formula; space group; system; functional; remark; result
CdIrF6; No. 148; -; r2SCAN meta-GGA; -; "mean Bader charge (Cd) 1.57 e; mean Bader charge (Ir) 2.20 e; mean Bader charge (F) -0.63 e"
YAg(100) (Pm-3m)/ScAlN2(010) (Pmc21) [wurtzite (10-10)]; -; -; r²SCAN+rVV10; this method failed a lab check: work of separation; work of separation 1.93 J/m²
Pmc21 ScAlN2(110) [wurtzite (10-10)] on Pm-3m SrTiO3(110); -; -; r²SCAN+rVV10 with HSE06 band edges; -; "valence offset (film less substrate) 1.67 eV; conduction offset (film less substrate) 2.54 eV"
YLuAl2O6; P-3m1; -; DD-r²SCANH; -; calculated smallest direct gap 6.912 eV
CaMgZn17; No. 160; -; r2SCAN meta-GGA; -; "quadrupole coupling size (Mg) 1.38 MHz; highest NQR line (Mg) 0.414 MHz"
SrAgAuSn2; No. 119; -; r2SCAN meta-GGA; -; "permittivity at 633 nm (ε1) 5.1; permittivity at 633 nm (ε2) 12"
Sr3Al2Ge3O12; Ia-3d; -; HSE06 hybrid DFT; -; "calculated least direct gap 5.30 eV; calculated band gap with spin-orbit coupling 5.29 eV; density 5.05 g/cm³; energy above competing phases 41 meV/atom"
TiTaZn4; P4/mmm; -; GGA-PBEsol; -; "density of states within about 0.2 eV of the Fermi level 0.463 states/eV per atom; shear modulus (Hill average) 71.22 GPa; Young's modulus (Hill average) 181.2 GPa; elastic constant C11 218.0 GPa; elastic constant C12 89.10 GPa; elastic constant C13 102.3 GPa"
amorphous HfSiO4; -; interstitial Al; HSE06 hybrid DFT; "this method failed its lab check; a learned potential made the glass"; "standard deviation over sites of the transition level above valence band (+3/+2) 0.40 eV; standard deviation over sites of the transition level above valence band (+2/+1) 0.31 eV; standard deviation over sites of the transition level above valence band (+3/+1) 0.27 eV"
K2Ni3S4; Fddd; -; r2SCAN meta-GGA; -; "elastic constant (C11) 75.2 GPa; elastic constant (C12) 46.7 GPa; elastic constant (C13) 13.6 GPa; elastic constant (C22) 73.2 GPa; elastic constant (C23) 11.9 GPa; elastic constant (C33) 31.5 GPa"
BaNi2P3; No. 63; -; r2SCAN meta-GGA; -; "wavelength (dip in reflectance) 420 nm; reflectance (dip in reflectance) 27 %"
La2Ag4Zn3In; No. 115; -; r2SCAN meta-GGA; -; "states at the Fermi level per eV per atom of its element (La 5d) 1.43; states at the Fermi level per eV per atom of its element (La 4f) 0.14; states at the Fermi level per eV per atom of its element (Ag 4d) 0.056; states at the Fermi level per eV per atom of its element (Zn 3d) 0.010; states at the Fermi level per eV per atom of its element (In 5s) 0.045; states at the Fermi level per eV per atom of its element (In 5p) 0.94"
langasite-type Sr3Al3TaSi2O14; -; -; r2SCAN meta-GGA; -; "largest shear thickness coupling k2 3.9 %; largest clamped film e31f 0.60 C/m²; largest harvesting figure 3.9 GPa"
Sr(BF4)3; No. 176; -; HSE06 hybrid DFT; -; calculated gap of one spin 11.13 eV
Cr2PtN; Pmmn; -; r2SCAN meta-GGA; -; "field gradient Vzz (N) -1.30 ×10²¹ V/m²; field gradient's asymmetry (N) 0.35; quadrupole coupling size (N) 0.645 MHz; highest NQR line (N) 0.539 MHz"
ordered Mg0.75Cd0.25S; No. 215; -; r2SCAN meta-GGA; -; "mean Bader basin volume (Mg) 6.4 Å³; mean Bader basin volume (Cd) 20.5 Å³; mean Bader basin volume (S) 36.7 Å³"
FrCs2I2Br; No. 8; -; r2SCAN meta-GGA; -; volume 56.6 Å³/atom
BaAg2TeSe4; No. 23; -; r²SCAN+rVV10; has imaginary modes; most imaginary phonon frequency -63 cm-1
HfV2Se6; C2/m; -; r²SCAN+SOC; -; spin magnetisation 0.13 T
CrC; Fm-3m; -0.8% biaxial strain in the (110) plane; WC; -; net moment 0.63 μB/atom
Ca4CrCo2C5; No. 12; -; r2SCAN meta-GGA; -; "plasma frequency 1.75 eV; rms Fermi velocity 2.37 ×10⁵ m/s; resistivity times mean free path 41.5 ×10⁻¹⁶ Ω m²; lowest plasma frequency 0.70 eV; highest plasma frequency 2.70 eV; resistivity times mean free path along best axis 18.0 ×10⁻¹⁶ Ω m²"
BaY4Si5O17; No. 11; point defect V_Ba, growth conditions most conducive to defect formation; r²SCAN with HSE06 band edges; -; formation energy with Fermi level in mid gap 0.31 eV
tungsten disulphide; No. 187; point defect Re_W, 2h position, fractional coordinates 1/3, 2/3, 0.32; r²SCAN+rVV10 with HSE06 band edges; -; "unpaired electrons (charge +1) 0.00; unpaired electrons (charge 0) 1; unpaired electrons (charge -1) 0.00"
C6H5NO7PbS; No. 2; n-type carriers; r²SCAN+SOC; The electrons are so heavy that they may hop rather than move in bands, which the calculation assumes; "Seebeck coefficient at 900 K (doping 1e+18 per cm³) -764 μV/K; Seebeck coefficient at 900 K (doping 1e+19 per cm³) -566 μV/K; Seebeck coefficient at 900 K (doping 1e+20 per cm³) -367 μV/K; Seebeck coefficient at 900 K (doping 1e+21 per cm³) -165 μV/K"
K3Ni2SbO6; No. 182; -; r²SCAN+U; -; "density 4.90 g/cm³; energy above competing phases 9 meV/atom"
In2Zn2O5; No. 164; -; rev-vdW-DF2; -; volume 12.1 Å³/atom
PtV2S6; No. 12; -; r²SCAN+rVV10; -; bulk modulus 50 GPa
amorphous O0.6364Zr0.1818Al0.1818; -; point defect O_i, ⟨…⟩ over sites; HSE06 hybrid DFT; "this method failed its lab check; a learned potential made the glass"; "effective correlation energy U (charge 0) 1.55 eV; effective correlation energy U (charge -1) -0.54 eV"
Fe(NH3)2C2O4; No. 15; -; r²SCAN+U+rVV10; -; "nearest neighbours (N–H) 1.02 Å; nearest neighbours (C–O) 1.25 Å; nearest neighbours (Fe–N) 2.14 Å"
Ba3U2O7; No. 5; -; r²SCAN+U; -; "calculated least direct gap 0.99 eV; calculated band gap with spin-orbit coupling 0.79 eV"
La2Ir3PdGe4; No. 115; -; r2SCAN meta-GGA; -; "elastic constant (C11) 209 GPa; elastic constant (C12) 95.9 GPa; elastic constant (C13) 132 GPa; elastic constant (C33) 209 GPa; elastic constant (C44) 60.3 GPa; elastic constant (C66) 9.1 GPa"
In4Ga3O9(AsO4); No. 146; -; r²SCAN+rVV10; -; bulk modulus 131 GPa